{"formula": "RbK3Tl4Br8", "sg": "R-3m", "xc": "r²SCAN + spin-orbit coupling", "VB spin splitting [meV]": 0.00, "k-linear spin-splitting coefficient of the valence band [eV Å]": 0.00, "conduction-electron spin splitting [meV]": 0.00, "conduction-band spin-splitting coefficient α [eV Å]": 0.00}